Computed values

According to r²SCAN+rVV10, ZrScAgSe₄ (#74) has a distance to the next valence band of 0.00 eV.
At the r²SCAN+rVV10 level, Tl₃PO₃S (#173) shows a distance to the next valence band of 0.07 eV.
At the DFT (r2SCAN) level, hexagonal neodymium hydroxide shows a distance to the next valence band of 0.59 eV.
At the DFT (r2SCAN) level, PdCs₂Cl₂F₄ (#139) shows a distance to the next valence band of 0.00 eV.
At the r²SCAN+rVV10 level, C₁₁H₈CdClN₃S (#2) shows a distance to the next valence band of 0.06 eV.
At the DFT (r2SCAN) level, WZnSrBaO₆ (#216) shows a distance to the next valence band of 0.00 eV.
At the r²SCAN+rVV10 level, RhGeTe3 (R-3) shows a distance to the next valence band of 0.16 eV.
According to r²SCAN+rVV10, C₁₄H₁₁NO (#2) has a distance to the next valence band of 0.29 eV.
According to r²SCAN+rVV10, Pr₂(C₂O₄)₃·6H₂O (#2) has a distance to the next valence band of 0.39 eV.
According to DFT (r2SCAN), RuAs₄ (#2) has a distance to the next valence band of 0.18 eV.
According to DFT (r2SCAN), LiSrTa2O6F (Imma) has a distance to the next valence band of 0.00 eV.
At the r²SCAN+rVV10 level, InLi₂RbBr₆ (#148) shows a distance to the next valence band of 0.00 eV.
According to r²SCAN+rVV10, TeSe₂ (#3) has a distance to the next valence band of 0.03 eV.
According to r²SCAN+rVV10, Ag(C₂H₆N₂S)(CN) (#2) has a distance to the next valence band of 0.18 eV.
At the DFT (r2SCAN) level, TiUK₂S₆ (#8) shows a distance to the next valence band of 0.05 eV.
At the DFT (r2SCAN) level, Ca₂LiIO₆ (#14) shows a distance to the next valence band of 0.00 eV.